Computed values

MgZn3Te4 (No. 215), ε_biax = +3% in the (110) plane, all other strains zero
functional: r²SCAN
strain energy per atom: 17.07 meV atom⁻¹
direction-averaged in-plane stress σip (positive for tension): 2.859 GPa

GaAlP2 (No. 156), [1-100]–[0001] shear strain: +2.4%
functional: r²SCAN
strain energy per atom: 1.602 meV atom⁻¹
shearing stress: 1.050 GPa

stannite Cu2CdSiTe4 (No. 121), -4.5% (100) biaxial strain
functional: MACE-MPA-0 (machine-learned potential)
strain energy per atom: 19.77 meV atom⁻¹
direction-averaged in-plane stress σip (positive for tension): -2.474 GPa

tetragonal zircon BiVO4 (I41/amd), -1.6% biaxial strain in the (001) plane
functional: LDA
strain energy per atom: 4.815 meV atom⁻¹
direction-averaged in-plane stress σip (positive for tension): -3.543 GPa

GeSiO4 (No. 113), +1.6% (100) biaxial strain
functional: GGA-PBEsol
strain energy per atom: 6.313 meV atom⁻¹
direction-averaged in-plane stress σip (positive for tension): 7.628 GPa

In4Ga2P5As (No. 156), under uniaxial strain of +1.5% in the [1-100] direction
functional: PET-MAD-S 1.6 (machine-learned potential)
strain energy per atom: 1.440 meV atom⁻¹
longitudinal stress in uniaxial tension (+) or compression (−): 1.296 GPa

TaNbAs4 (No. 8), +3% [001] uniaxial strain, lateral dimensions fixed
functional: MACE-MPA-0 (machine-learned potential)
strain energy per atom: 11.39 meV atom⁻¹
longitudinal stress in uniaxial tension (+) or compression (−): 6.506 GPa

B3 magnesium selenide, ε_biax = +2.4% in the (111) plane, all other strains zero
functional: TM
strain energy per atom: 10.37 meV atom⁻¹
direction-averaged in-plane stress σip (positive for tension): 2.570 GPa